Simulation summary

r2SCAN gives In1 O2 Sn1 (R-3m, rhombohedral) an EFG tensor eigenvalue Vzz for O of 0.49 ×10²¹ V/m², an asymmetry parameter of the electric field gradient at O of 0.00, a magnitude of CQ(O) of 0.304 MHz and a max. NQR freq. (O) of 0.091 MHz.
r2SCAN+rVV10 predicts that C13H9CdN5S5 (P-1, triclinic) has a H 1s orbital occupancy per atom of 0.7, a band center ε_1s − E_VBM of occupied H states of -6.42 eV, a S 3p orbital occupancy per atom of 4.2 and a band center ε_3p − E_VBM of occupied S states of -2.39 eV.
PBEsol predicts that B2 In3 P2 Sb3 (C2/m, monoclinic) has a crystal density of 6.361 g/cm3, an average nearest-neighbor distance ⟨dNN⟩ of 2.405 angstrom, a lattice parameter a of 17.41 angstrom, a cell parameter along the b axis of 3.170 angstrom, a cell length c of 8.336 angstrom and a β (conventional cell) of 115.8 degrees.
r2SCAN+rVV10 shifted to the HSE06 gap gives Cl1 S2 Sb1 Sn1 (P2_1/m, monoclinic) a computed E_onset − Eg of 0.12 eV, a threshold energy for direct absorption of 10 per micrometer of 1.83 eV and a photovoltaic efficiency limit of a 0.5 μm film from direct optical transitions of 26.1 %.
r2SCAN+rVV10 gives Bi4 Pd3 Sr3 (I-43d, cubic) a rigidity modulus of 9.1 GPa, an E of 25.8 GPa, a Poisson's ratio of 0.42, a crystal density of 8.61 g/cm3, a bulk modulus of elasticity of 55.8 GPa and a universal anisotropy factor AU of 0.33.
r2SCAN+rVV10 predicts that Cd1 Mo1 O6 P1 (P2_1/c, monoclinic) has a crystal density of 4.94 g/cm3, an energy above the lowest-energy combination of other phases of -5 meV atom⁻¹ and a cohesive energy (E_coh) of 5.27 eV per atom.
r2SCAN with HSE06 band edges predicts that the VPt–AlN(0001) interface (remark: this method failed its lab check) has an electron Schottky barrier of 3.21 eV and a hole Schottky barrier of 2.40 eV.
r2SCAN gives Ba2 O3 Sr1 (Immm, orthorhombic) an electron Fröhlich coupling constant of 2.91, an electron-polaron binding energy Eb of 154 meV, an electron polaron effective mass of 1.0 m_e, a Fröhlich α (holes) of 5.16, an Eb (hole polaron) of 283 meV and an average energy of the polar longitudinal-optic modes of 51 meV.
r2SCAN gives Al1 Pd2 Sr3 (P2_1/c, monoclinic) an EFG tensor eigenvalue Vzz for Al of 2.17 ×10²¹ V/m², an asymmetry parameter of the electric field gradient at Al of 0.15, a magnitude of CQ(Al) of 7.70 MHz and a max. NQR freq. (Al) of 2.30 MHz.
PBEsol predicts that Li3 Zn1 (Fm-3m, cubic) has an incompressibility of 25 GPa.
r2SCAN predicts that Ca1 Sr2 Zn1 (I4/mmm, tetragonal) has a Zn 3d orbital occupancy per atom of 10 and a normalized first moment of the occupied Zn 3d projected density of states about EF of -7.13 eV.
r2SCAN+rVV10 with HSE06 band edges predicts that fluorine on the sulfur site in Dy1 Rb1 S2 (R-3m, rhombohedral) (in the growth that favours it most) has an E_form at the VBM (q = +1) of -1.87 eV and an E_form at the VBM (q = 0) of 1.26 eV.